{"compound": "orthorhombic Bi2MgO5", "space_group": "#63", "method": "r²SCAN", "electrons per atom (filled shells, Bi 6s)": 1.4, "band centre from the Fermi level (filled shells, Bi 6s) [eV]": -9.18, "electrons per atom (filled shells, Bi 6p)": 1.2, "band centre from the Fermi level (filled shells, Bi 6p) [eV]": -5.01, "electrons per atom (filled shells, O 2p)": 5.0, "band centre from the Fermi level (filled shells, O 2p) [eV]": -3.52}
{"compound": "V2WO6", "space_group": "P42/mnm", "system": "at 300 K", "method": "r2SCAN+U", "lattice thermal conductivity (a) [W/(m K)]": 12, "lattice thermal conductivity (b) [W/(m K)]": 12, "lattice thermal conductivity (c) [W/(m K)]": 8.2}
{"compound": "triclinic BaCu2Te2Se6", "space_group": "#2", "method": "r2SCAN+rVV10", "shear modulus [GPa]": 11.9, "Young's modulus [GPa]": 30.4, "Poisson ratio": 0.28, "density [g/cm³]": 5.51, "hydrostatic bulk modulus [GPa]": 21.8, "universal anisotropy index": 3.7}
{"compound": "cubic AgPu2S4", "space_group": "#227", "method": "r2SCAN+rVV10", "colour CIELAB (L*)": 56, "colour CIELAB (a*)": 3, "colour CIELAB (b*)": -2, "colour CIELAB (C*)": 3}
{"compound": "Ca5Pd4Pt", "space_group": "P4/mmm", "method": "r²SCAN", "volume [Å³ per atom]": 21.4}
{"compound": "CuBS2", "space_group": "P-4m2", "method": "r²SCAN", "net moment [μB per atom]": 0.00}
{"compound": "tetragonal Mg6InSn", "space_group": "#123", "method": "r²SCAN", "mean Bader basin volume (Mg) [Å³]": 10.6, "mean Bader basin volume (In) [Å³]": 56.7, "mean Bader basin volume (Sn) [Å³]": 57.3}
{"compound": "trigonal Sn3Ge2Si7", "space_group": "#156", "method": "PET-OMat-S (machine-learned potential)", "energy of formation [eV per atom]": 0.13}